First-principles data

Eu2InTaO6 [P21/c] was studied in r2SCAN, where its unit cell volume (20 atoms) equals 266.0 Å³ and its volume per atom equals 13.30 Å³.

Within LDA, Ca2TaN3 [C2/m] is found to have a unit cell volume (24 atoms) of 294.5 Å³ and a volume per atom of 12.27 Å³.

Sr₄SSe₃ [No. 166] was studied in HSE06, where its unit cell volume (hexagonal axes) equals 718.8 Å³ and its number of formula units Z equals 3.

Within r2SCAN, KBa₄Bi₃O [No. 140] is found to have a unit cell volume (Z = 4) of 1383 Å³ and a volume per atom of 38.41 Å³.

RaNdFe₂O₅ [No. 123] was studied in r2SCAN, where its unit cell volume (9 atoms) equals 121.2 Å³.

Within r2SCAN, ordered Ta₀.₅Nb₂.₅Sb [No. 115] is found to have a unit cell volume (8 atoms) of 147.1 Å³.

Within PBEsol, Rb₂PdAgF₆ [No. 139] is found to have a unit cell volume of 323.9 Å³ and a number of formula units Z of 2.

CuIrTe₄ [No. 10] was studied in r2SCAN+rVV10, where its unit cell volume equals 146.1 Å³ and its number of formula units Z equals 1.